Calculations on NaSbO2 (C2/c) with DFT-r2SCAN yield a mean distance from the Na site to its 6 nearest neighbours of 2.586 Å.